First-principles data

monoclinic Fe8Co2Rh (C2/m, no. 12) by r²SCAN -> electric field gradient Vzz at Co -1.63 ×10²¹ V/m², asymmetry parameter η of the Co EFG tensor 0.36, modulus of the cobalt nuclear quadrupole coupling e²Qq/h 16.6 MHz, highest pure quadrupole resonance frequency of cobalt 3.50 MHz, electric field gradient Vzz at Rh -0.68 ×10²¹ V/m², asymmetry parameter η of the Rh EFG tensor 0.03
cubic potassium hexachlorotantalate(IV) (Fm-3m, no. 225) by r2SCAN+rVV10 -> electric field gradient Vzz at K -0.29 ×10²¹ V/m², asymmetry parameter η of the K EFG tensor 0.00, modulus of the potassium nuclear quadrupole coupling e²Qq/h 0.418 MHz, highest pure quadrupole resonance frequency of potassium 0.209 MHz, electric field gradient Vzz at Ta -26.3 ×10²¹ V/m², asymmetry parameter η of the Ta EFG tensor 0.00
monoclinic K3La2ScSe6 (C2/m, no. 12) by r2SCAN+rVV10 -> electric field gradient Vzz at La 4.99 ×10²¹ V/m², asymmetry parameter η of the La EFG tensor 0.02, modulus of the lanthanum nuclear quadrupole coupling e²Qq/h 24.8 MHz, highest pure quadrupole resonance frequency of lanthanum 5.32 MHz, electric field gradient Vzz at Sc -0.094 ×10²¹ V/m², asymmetry parameter η of the Sc EFG tensor 0.04
CaCu2P2 (P4/nmm) by r²SCAN -> electric field gradient Vzz at Ca 0.92 ×10²¹ V/m², asymmetry parameter η of the Ca EFG tensor 0.00, modulus of the calcium nuclear quadrupole coupling e²Qq/h 0.905 MHz, highest pure quadrupole resonance frequency of calcium 0.194 MHz
monoclinic Sc6BiAs2S3 (C2/m, no. 12) by r²SCAN -> electric field gradient Vzz at Bi 10.3 ×10²¹ V/m², asymmetry parameter η of the Bi EFG tensor 0.19, modulus of the bismuth nuclear quadrupole coupling e²Qq/h 105 MHz, highest pure quadrupole resonance frequency of bismuth 17.4 MHz, electric field gradient Vzz at As 0.76 ×10²¹ V/m², asymmetry parameter η of the As EFG tensor 0.34
tetragonal Hf3Fe2Ru (P4/mmm, no. 123) by r²SCAN -> electric field gradient Vzz at Fe -0.01 ×10²¹ V/m², electric field gradient Vzz at Ru 0.10 ×10²¹ V/m², asymmetry parameter η of the Ru EFG tensor 0.00, modulus of the ruthenium nuclear quadrupole coupling e²Qq/h 1.12 MHz, highest pure quadrupole resonance frequency of ruthenium 0.335 MHz
orthorhombic Rb2OsF8 (Imm2, no. 44) by r²SCAN -> electric field gradient Vzz at Rb -6.42 ×10²¹ V/m², asymmetry parameter η of the Rb EFG tensor 0.55, modulus of the rubidium nuclear quadrupole coupling e²Qq/h 20.7 MHz, highest pure quadrupole resonance frequency of rubidium 10.9 MHz
rhombohedral Au2AlSn (R-3m, no. 166) by r²SCAN -> electric field gradient Vzz at Al -2.00 ×10²¹ V/m², asymmetry parameter η of the Al EFG tensor 0.00, modulus of the aluminum nuclear quadrupole coupling e²Qq/h 7.10 MHz, highest pure quadrupole resonance frequency of aluminum 2.13 MHz, electric field gradient Vzz at Sn -9.28 ×10²¹ V/m², asymmetry parameter η of the Sn EFG tensor 0.00
RbBC4N4 (I41/a) by r²SCAN -> electric field gradient Vzz at Rb -1.50 ×10²¹ V/m², asymmetry parameter η of the Rb EFG tensor 0.00, modulus of the rubidium nuclear quadrupole coupling e²Qq/h 4.85 MHz, highest pure quadrupole resonance frequency of rubidium 2.43 MHz, electric field gradient Vzz at B 0.02 ×10²¹ V/m², asymmetry parameter η of the B EFG tensor 0.00
La3Ni7Ga2 (R-3m) by r²SCAN -> electric field gradient Vzz at Ga -7.31 ×10²¹ V/m², asymmetry parameter η of the Ga EFG tensor 0.00, modulus of the gallium nuclear quadrupole coupling e²Qq/h 30.2 MHz, highest pure quadrupole resonance frequency of gallium 15.1 MHz
LiTlHfF6 (P-31c) by r²SCAN -> electric field gradient Vzz at Hf 4.28 ×10²¹ V/m², asymmetry parameter η of the Hf EFG tensor 0.00, modulus of the hafnium nuclear quadrupole coupling e²Qq/h 349 MHz, highest pure quadrupole resonance frequency of hafnium 74.7 MHz, electric field gradient Vzz at F 2.58 ×10²¹ V/m², asymmetry parameter η of the F EFG tensor 0.31
Li2Mn2(SO4)3 (C2/c) by r2SCAN+U -> electric field gradient Vzz at Li -0.064 ×10²¹ V/m², asymmetry parameter η of the Li EFG tensor 1, modulus of the lithium nuclear quadrupole coupling e²Qq/h 0.062 MHz, highest pure quadrupole resonance frequency of lithium 0.036 MHz, electric field gradient Vzz at Mn -1.61 ×10²¹ V/m², asymmetry parameter η of the Mn EFG tensor 0.79
orthorhombic BaPdP2O7 (Pnma, no. 62) by r²SCAN -> electric field gradient Vzz at Ba -9.25 ×10²¹ V/m², asymmetry parameter η of the Ba EFG tensor 0.18, modulus of the barium nuclear quadrupole coupling e²Qq/h 52.8 MHz, highest pure quadrupole resonance frequency of barium 26.5 MHz
hexagonal Y3Mg3RhCuAu (P-6, no. 174) by r²SCAN -> electric field gradient Vzz at Y 3.87 ×10²¹ V/m², asymmetry parameter η of the Y EFG tensor 0.62, electric field gradient Vzz at Mg -0.35 ×10²¹ V/m², asymmetry parameter η of the Mg EFG tensor 0.14, modulus of the magnesium nuclear quadrupole coupling e²Qq/h 1.68 MHz, highest pure quadrupole resonance frequency of magnesium 0.501 MHz
Mg2Ir2Si (Immm) by r²SCAN -> electric field gradient Vzz at Mg -1.45 ×10²¹ V/m², asymmetry parameter η of the Mg EFG tensor 0.55, modulus of the magnesium nuclear quadrupole coupling e²Qq/h 7.00 MHz, highest pure quadrupole resonance frequency of magnesium 2.00 MHz, electric field gradient Vzz at Si 8.86 ×10²¹ V/m², asymmetry parameter η of the Si EFG tensor 0.46
tetragonal Ba5Mg (P4/mmm, no. 123) by r²SCAN -> electric field gradient Vzz at Mg 0.32 ×10²¹ V/m², asymmetry parameter η of the Mg EFG tensor 0.00, modulus of the magnesium nuclear quadrupole coupling e²Qq/h 1.53 MHz, highest pure quadrupole resonance frequency of magnesium 0.460 MHz
triclinic PbCuAsO4 (P-1, no. 2) by r²SCAN -> electric field gradient Vzz at As -1.99 ×10²¹ V/m², asymmetry parameter η of the As EFG tensor 0.88, modulus of the arsenic nuclear quadrupole coupling e²Qq/h 15.0 MHz, highest pure quadrupole resonance frequency of arsenic 8.40 MHz
monoclinic Zr2NiP (P21/m, no. 11) by r²SCAN -> electric field gradient Vzz at Ni -2.00 ×10²¹ V/m², asymmetry parameter η of the Ni EFG tensor 0.53, modulus of the nickel nuclear quadrupole coupling e²Qq/h 7.83 MHz, highest pure quadrupole resonance frequency of nickel 4.09 MHz, electric field gradient Vzz at P 0.80 ×10²¹ V/m², asymmetry parameter η of the P EFG tensor 0.61
monoclinic KPb2LaBr8 (P2/m, no. 10) by r2SCAN+rVV10 -> electric field gradient Vzz at K 0.45 ×10²¹ V/m², asymmetry parameter η of the K EFG tensor 0.50, modulus of the potassium nuclear quadrupole coupling e²Qq/h 0.662 MHz, highest pure quadrupole resonance frequency of potassium 0.344 MHz, electric field gradient Vzz at Pb -7.39 ×10²¹ V/m², asymmetry parameter η of the Pb EFG tensor 0.48
monoclinic LaFeWO6 (Pc, no. 7) by r2SCAN+U -> electric field gradient Vzz at La -7.82 ×10²¹ V/m², asymmetry parameter η of the La EFG tensor 0.46, modulus of the lanthanum nuclear quadrupole coupling e²Qq/h 38.9 MHz, highest pure quadrupole resonance frequency of lanthanum 8.16 MHz, electric field gradient Vzz at Fe -0.22 ×10²¹ V/m², asymmetry parameter η of the Fe EFG tensor 0.81
tetragonal ZrPd14In (P4/mmm, no. 123) by r²SCAN -> electric field gradient Vzz at Zr -2.27 ×10²¹ V/m², asymmetry parameter η of the Zr EFG tensor 0.00, modulus of the zirconium nuclear quadrupole coupling e²Qq/h 9.65 MHz, highest pure quadrupole resonance frequency of zirconium 2.89 MHz, electric field gradient Vzz at In -0.85 ×10²¹ V/m², asymmetry parameter η of the In EFG tensor 0.00
monoclinic Ti3Nb4Mo2 (C2/m, no. 12) by r²SCAN -> electric field gradient Vzz at Mo 4.00 ×10²¹ V/m², asymmetry parameter η of the Mo EFG tensor 0.65, modulus of the molybdenum nuclear quadrupole coupling e²Qq/h 2.13 MHz, highest pure quadrupole resonance frequency of molybdenum 0.597 MHz
orthorhombic Cd(HF2)2 (Fddd, no. 70) by r²SCAN -> electric field gradient Vzz at Cd 1.90 ×10²¹ V/m², asymmetry parameter η of the Cd EFG tensor 0.56, electric field gradient Vzz at H 0.89 ×10²¹ V/m², asymmetry parameter η of the H EFG tensor 0.00, modulus of the hydrogen nuclear quadrupole coupling e²Qq/h 0.062 MHz, highest pure quadrupole resonance frequency of hydrogen 0.046 MHz
La2Mg3Ag4 (Cmce) by r²SCAN -> electric field gradient Vzz at La -2.62 ×10²¹ V/m², asymmetry parameter η of the La EFG tensor 0.91, modulus of the lanthanum nuclear quadrupole coupling e²Qq/h 13.0 MHz, highest pure quadrupole resonance frequency of lanthanum 2.54 MHz
V5SiB2 T2 phase by r²SCAN -> electric field gradient Vzz at Si 1.15 ×10²¹ V/m², asymmetry parameter η of the Si EFG tensor 0.00, electric field gradient Vzz at B 0.40 ×10²¹ V/m², asymmetry parameter η of the B EFG tensor 0.21, modulus of the boron nuclear quadrupole coupling e²Qq/h 0.388 MHz, highest pure quadrupole resonance frequency of boron 0.195 MHz
tetragonal Sc4MgPd5 (P4/mmm, no. 123) by r²SCAN -> electric field gradient Vzz at Mg 0.16 ×10²¹ V/m², asymmetry parameter η of the Mg EFG tensor 0.00, modulus of the magnesium nuclear quadrupole coupling e²Qq/h 0.773 MHz, highest pure quadrupole resonance frequency of magnesium 0.232 MHz
orthorhombic ditantalum carbide (Pnnm, no. 58) by r²SCAN -> electric field gradient Vzz at Ta -17.8 ×10²¹ V/m², asymmetry parameter η of the Ta EFG tensor 0.55, modulus of the tantalum nuclear quadrupole coupling e²Qq/h 1365 MHz, highest pure quadrupole resonance frequency of tantalum 283 MHz, electric field gradient Vzz at C -0.67 ×10²¹ V/m², asymmetry parameter η of the C EFG tensor 0.49
rhombohedral SrCa7Mn7TiO24 (R3m, no. 160) by r2SCAN+U -> electric field gradient Vzz at Sr 0.18 ×10²¹ V/m², asymmetry parameter η of the Sr EFG tensor 0.00, modulus of the strontium nuclear quadrupole coupling e²Qq/h 1.33 MHz, highest pure quadrupole resonance frequency of strontium 0.222 MHz, electric field gradient Vzz at Ti 0.126 ×10²¹ V/m², asymmetry parameter η of the Ti EFG tensor 0.00
monoclinic Sr4InP (C2/c, no. 15) by r²SCAN -> electric field gradient Vzz at In 9.70 ×10²¹ V/m², asymmetry parameter η of the In EFG tensor 0.44, modulus of the indium nuclear quadrupole coupling e²Qq/h 181 MHz, highest pure quadrupole resonance frequency of indium 29.7 MHz, electric field gradient Vzz at P -3.41 ×10²¹ V/m², asymmetry parameter η of the P EFG tensor 0.82
tetragonal CaLaSi4 (I-4m2, no. 119) by r²SCAN -> electric field gradient Vzz at Ca -0.66 ×10²¹ V/m², asymmetry parameter η of the Ca EFG tensor 0.00, modulus of the calcium nuclear quadrupole coupling e²Qq/h 0.651 MHz, highest pure quadrupole resonance frequency of calcium 0.140 MHz, electric field gradient Vzz at La -1.39 ×10²¹ V/m², asymmetry parameter η of the La EFG tensor 0.00
SrSeF6 (R-3m) by r²SCAN -> electric field gradient Vzz at F 12.8 ×10²¹ V/m², asymmetry parameter η of the F EFG tensor 0.36
rhombohedral FrTlCl2 (R-3m, no. 166) by r2SCAN+rVV10 -> electric field gradient Vzz at Fr -12.1 ×10²¹ V/m², asymmetry parameter η of the Fr EFG tensor 0.00, electric field gradient Vzz at Tl 3.66 ×10²¹ V/m², asymmetry parameter η of the Tl EFG tensor 0.00, electric field gradient Vzz at Cl -0.24 ×10²¹ V/m², asymmetry parameter η of the Cl EFG tensor 0.00